Formula; Space group; Case; Functional; Remark; Electron work function [eV]
Ir1 Pd1 Pt1 Ru1; P4mm; (001)-oriented surface, Pt-terminated, with Ru beneath; r²SCAN; -; 5.23
TiZnGa; P63/mmc; (11-20) surface, 8.4 Å film; GGA-PBEsol; -; 4.60
Au1 Mg5 Pt4; P4/mmm; (100)-oriented surface, terminated by 2 Mg (out of 5 Mg), with Pt₃Au (out of Pt₄Au) and 5 Mg beneath; r²SCAN; -; 3.67
Al2 Co1 Ni2 Ti1; Cmmm; (010)-oriented surface, t_film = 6.2 Å; HSE; -; 5.12
Nb1 Ni2 Ti1 Zn2; -; (10-10) surface slab, thickness ~15 Å, Pt replacing the outermost Ni atoms; r²SCAN; -; 4.96
Nd1 P2 Ru2; I4/mmm; (001)-oriented surface, P-terminated, with 2 Ru beneath; r²SCAN; -; 5.00
Ag3 Te1; P6₃/mmc; (0001)-oriented surface, t_film = 7.1 Å; mBEEF; -; 4.21
Mg23 Th6; Fm-3m; (111)-oriented surface, terminated by 3 Mg, with Mg beneath; r²SCAN; -; 3.71
Br1 Sb1 Te1; P3m1; nanosheet, 5 monolayers; rVV10; doubtful; 6.52
Rh1 W1; Pmma; (100)-oriented surface, t_film = 13.2 Å; GGA-PBEsol; -; 4.92
AuCu3-type YSn3; Pm-3m; (110) surface; r²SCAN; -; 3.69
Ag1 Sb5 Sn4; I4/mmm; (110)-oriented surface, t_film = 12.0 Å; r²SCAN; -; 4.58
Mo1 O2 Sn1; C2/m; (001)-oriented surface, O-terminated, with Mo beneath; r2SCAN+rVV10; -; 5.87
As5 Cu6 Sr2; I4/mmm; (101)-oriented surface, t_film = 12.4 Å; r2SCAN+rVV10+SOC; doubtful: the cells may differ in a second way, such as a distortion that only some of them made, so their differences needn't come from the stated change; 4.26
La1 Pt1; Cmcm; (110)-oriented surface, La-terminated, with Pt beneath; r²SCAN; -; 2.18
Nb1 Sn1 Ti2; P4₂/mmc; (211)-oriented surface; r²SCAN; -; 3.86
Mo1 V3; -; (100) surface slab, roughly 9 Å in thickness, a {100} face of the cubic parent, outermost vanadium substituted with niobium; GGA-PBEsol; -; 4.20
Mg3 Pt4 Sc1; Pmma; (221)-oriented surface; r²SCAN; -; 4.21
Co3 Ga9 Gd2; Cmcm; (100)-oriented surface; r²SCAN; -; 3.92
Ge1 Nb1 Sc1; -; (001) surface slab, roughly 7 angstroms thick, using the ordered phase's crystallographic axes; GGA-PBEsol; -; 2.59
LiPd2Sn; Fm-3m; (110) surface; r²SCAN; -; 4.24
Ba1 Pd2 Sb2; P4/nmm; (001)-oriented surface, terminated by a half-occupied layer of Ba, with Sb beneath; r²SCAN; -; 1.94
Ag1 O3 Se1; P2₁/m; nanosheet, 1L; HSE03; -; 6.12
B3 Pt4; C2/c; (001)-oriented surface, Pt-terminated, with B beneath; r²SCAN; -; 5.24